First-principles data

compound; space group; theory; remark; result; experiment
amorphous Si18.5Al10.6P5.1O65.8; -; r²SCAN+rVV10; a learned potential made the glass; volumetric mass density 2.34 g/cm^3; -
Ca2 H5 Li1 Rh1; P4/mmm; DFT-r2SCAN; -; "crystal density 3.37 g/cm^3; energy relative to competing phases 1 meV per atom; E_coh 3.15 eV/atom; DOS(EF) 0.20 per eV per atom"; -
Pt16 S15 Sn16; P1; DFT-r2SCAN; -; "crystal density 9.81 g/cm^3; energy relative to competing phases 46 meV per atom; E_coh 4.60 eV/atom"; -
RbAg2AsS4; P3121; r²SCAN+rVV10; -; "crystal density 4.27 g/cm^3; energy relative to competing phases -8 meV per atom; E_coh 3.28 eV/atom"; -
SnC2N2Se2; P-1; r²SCAN+rVV10; -; "crystal density 3.713 g/cm^3; nearest-neighbor distance averaged over all atoms 1.494 angstrom; a-axis lattice constant 5.011 angstrom; unit-cell parameter b 5.814 angstrom; c-axis lattice parameter 10.37 angstrom; Se-site bond distance averaged over the first neighbor shell 1.777 angstrom"; -
Ca2 Ge3 Pd4 Sb1; P-4m2; DFT-r2SCAN; -; crystal density 7.09 g/cm^3; -
wurtz-stannite Li2CdSnS4; -; r²SCAN+rVV10; -; "crystal density 3.45 g/cm^3; energy relative to competing phases -11 meV per atom; E_coh 3.55 eV/atom"; -
Am1 Cl6 Fr2 Li1; Fm-3m; r²SCAN+rVV10; -; crystal density 5.12 g/cm^3; -
baryte (BaSO4); -; DFT-r2SCAN; -; "crystal density 4.45 g/cm^3; energy relative to competing phases -157 meV per atom; E_coh 5.18 eV/atom"; density = 4.49 g/cm³ (298 K), cohesive energy = 2929 kJ/mol (298 K, enthalpy of atomisation at 298.15 K)
In1 O4 P1; Imma; DFT-r2SCAN; -; "crystal density 4.14 g/cm^3; energy relative to competing phases 46 meV per atom; E_coh 5.07 eV/atom"; In1 O4 P1 (orthorhombic, Cmcm): density = 4.828 g/cm³
amorphous Ta23.8W4.2O72; -; r²SCAN+rVV10; a learned potential made the glass; "mass per unit volume 6.900 g/cm^3; elastic modulus 76.677 GPa; cation coordination number (mean) 5.473; bond length averaged over all bonds 1.933 angstrom; formation energy per atom -2.886 eV/atom"; -
K1 Sb10 Sn1 Ti9; P6/mmm; r²SCAN+rVV10; -; "crystal density 5.89 g/cm^3; energy relative to competing phases 79 meV per atom; E_coh 4.13 eV/atom; DOS(EF) 0.58 per eV per atom"; -
Mg2 Sr1 Zn3; Cmcm; DFT-r2SCAN; -; crystal density 4.10 g/cm^3; -
C1 Hf3 N1; C2/m; DFT-r2SCAN; -; "crystal density 12.99 g/cm^3; energy relative to competing phases -10 meV per atom; E_coh 7.64 eV/atom; DOS(EF) 0.29 per eV per atom"; -
Bi1 La12 Ni6; Im-3; DFT-r2SCAN; -; crystal density 6.80 g/cm^3; -
Ge1 Li1; I41/a; r²SCAN+rVV10; -; "crystal density 3.91 g/cm^3; energy relative to competing phases -21 meV per atom; E_coh 3.14 eV/atom; DOS(EF) 0.06 per eV per atom"; density = 3.75 g/cm³
Yb6Mg2Sb2Te5; R-3m; r²SCAN+rVV10; -; "crystal density 7.42 g/cm^3; energy relative to competing phases 10 meV per atom; E_coh 3.84 eV/atom"; -
Ru12AlSi3; P4/mmm; DFT-r2SCAN; -; "crystal density 10.27 g/cm^3; nearest-neighbor distance averaged over all atoms 2.643 angstrom; a-axis lattice constant 3.772 angstrom; c-axis lattice parameter 15.04 angstrom; average distance from the Ru site to its 12 nearest neighbors 2.665 angstrom"; -
amorphous Al54P23Si23 oxide; -; r²SCAN+rVV10; a learned potential made the glass; "mass per unit volume 2.568 g/cm^3; elastic modulus 82.977 GPa; cation coordination number (mean) 4.159; bond length averaged over all bonds 1.688 angstrom; formation energy per atom -2.935 eV/atom"; -
β-Ba2TiO4; -; DFT-r2SCAN; -; "crystal density 5.16 g/cm^3; energy relative to competing phases -21 meV per atom; E_coh 6.16 eV/atom"; density = 5.3 g/cm³ (pycnometric)
Y2ScN3; P-3m1; DFT-r2SCAN; -; "crystal density 5.41 g/cm^3; energy relative to competing phases 51 meV per atom; E_coh 6.42 eV/atom"; -
Se7 Sn3; C2/m; r²SCAN+rVV10; -; "crystal density 5.52 g/cm^3; energy relative to competing phases 25 meV per atom; E_coh 3.31 eV/atom"; -
Fe2 In1 Nb2; P4/mbm; DFT-r2SCAN; -; "crystal density 8.975 g/cm^3; nearest-neighbor distance averaged over all atoms 2.605 angstrom; a-axis lattice constant 7.112 angstrom; c-axis lattice parameter 3.017 angstrom; average distance from the Fe site to its 11 nearest neighbors 2.702 angstrom"; -
Li7RuBi; P3m1; DFT-PBEsol; -; "crystal density 4.16 g/cm^3; energy relative to competing phases 245 meV per atom; DOS(EF) 0.34 per eV per atom"; -
Lu4HfN4; I4/m; DFT-r2SCAN; -; "crystal density 11.97 g/cm^3; energy relative to competing phases 89 meV per atom; E_coh 6.52 eV/atom; DOS(EF) 0.28 per eV per atom"; -
Pb15 Rh1 S32; P1; DFT-HSE06; -; "crystal density 6.13 g/cm^3; energy relative to competing phases 86 meV per atom"; -
CaLa3Rh2Si2; P1; DFT-r2SCAN; -; "crystal density 5.982 g/cm^3; nearest-neighbor distance averaged over all atoms 2.636 angstrom; a-axis lattice constant 6.969 angstrom; unit-cell parameter b 7.059 angstrom; c-axis lattice parameter 9.188 angstrom; average distance from the Rh site to its 2 nearest neighbors 2.457 angstrom"; -
Pt3 Y7; P63mc; DFT-r2SCAN; -; "crystal density 7.44 g/cm^3; energy relative to competing phases 15 meV per atom; E_coh 5.48 eV/atom; DOS(EF) 1.14 per eV per atom"; -
amorphous Hf19.7Si10.8Lu3.4O66.1; -; r²SCAN+rVV10; a learned potential made the glass; "mass per unit volume 6.931 g/cm^3; elastic modulus 103.782 GPa; cation coordination number (mean) 5.505; bond length averaged over all bonds 2.005 angstrom; formation energy per atom -3.455 eV/atom"; -
amorphous B22Si10.2Al5.7O62; -; r²SCAN+rVV10; a learned potential made the glass; "mass per unit volume 2.123 g/cm^3; elastic modulus 39.973 GPa; cation coordination number (mean) 3.435; bond length averaged over all bonds 1.514 angstrom; formation energy per atom -2.727 eV/atom"; -
amorphous In20.2Ga9.1Zn9.1Sn2.9O58.8; -; r²SCAN+rVV10; a learned potential made the glass; "mass per unit volume 6.336 g/cm^3; elastic modulus 113.260 GPa; cation coordination number (mean) 5.166; bond length averaged over all bonds 2.072 angstrom; formation energy per atom -1.795 eV/atom"; -
Cd1 N2 Zr1; P3m1; DFT-r2SCAN; -; "crystal density 6.92 g/cm^3; energy relative to competing phases 133 meV per atom; E_coh 5.01 eV/atom"; -